Calculated properties

- RhAsSe (P2_13, #198): r2SCAN with spin–orbit coupling (remark: The undoped crystal's own electrons and holes change the coefficient by 10 μV/K or more up to 10¹⁸ per cm³ at 900 K, and the second set's often at heavier doping and lower temperature too. Those values hang on the gap, and on giving electrons and holes the same relaxation time. r2SCAN usually makes a gap too narrow. HSE06 gives these bands a gap of 1.47 eV) S (undoped, 600 K) 380 uV/K, S (undoped, 900 K) 231 uV/K
- Y3CuGeSe7 (P63), holes: r2SCAN with spin–orbit coupling peak relaxation-time-normalized power factor at 300 K 4.2 ×10¹⁰ W/(m K² s), peak relaxation-time-normalized power factor at 600 K 9.7 ×10¹⁰ W/(m K² s), peak relaxation-time-normalized power factor at 900 K 12 ×10¹⁰ W/(m K² s)
- Ba6AsTe2I3 (C2/m, #12): r2SCAN+rVV10 density of electronic states at εF 0.39 per eV per atom
- CoCr2 (I4/mmm, #139): DFT-LDA (remark: doubtful: it includes the strain energy of another functional's geometry) E_form 0.06 eV per atom